Compound	Space group	System	Functional	Result
monoclinic MgRh2PdB	P2/m	gold atom occupying a palladium lattice site, substitution level 1/6	DFT-PBEsol	substitution energy 0.4 eV
CdCl2-type NiCl2	R-3m	migration of the chlorine vacancy, ion charge: -1, path: the easiest	r2SCAN+U+rVV10 on a learned potential's paths	migration barrier 1.17 eV
Tl4CeSe4	C2/m	-	r2SCAN+rVV10	energy above hull 0.0 meV/atom; cohesive energy 3.68 eV/atom; density 7.74 g/cm³; formation energy with spin-orbit coupling -0.898 eV/atom
tetragonal PbPaNS2	P4/nmm	-	r2SCAN+rVV10	volume 20 Å³/atom
orthorhombic La2Ni5Si3	Ibam	-	DFT-r2SCAN	absorption of a small sphere in water (400 to 700 nm) 22 μm²/μm³; absorption of a small sphere in water (700 to 1350 nm) 6.2 μm²/μm³
La2InO2	I4/mmm	-	DFT-r2SCAN	highest mode slope 6.8 cm-1/GPa; highest mode Gruneisen parameter 0.90; least Gruneisen parameter of modes from 50 cm-1 0.68; bulk modulus 55 GPa
monoclinic CoNbTe2	P2_1/c	-	r2SCAN+rVV10	largest atomic moment 1.24 μB; magnetisation 0.00 T; size of the spin polarisation at Fermi level 0.00 %; lead of parallel spins over the best other order -4 meV per magnetic atom
orthorhombic RaPb4Se5	Immm	-	r2SCAN+rVV10 shifted to the HSE06 gap	theoretical onset above band gap 0.12 eV; onset of direct absorption at 10 per μm 2.18 eV; direct absorption at 589 nm 9.1 per μm; efficiency of an ideal solar cell 0.5 μm thick by direct absorption 27.8 %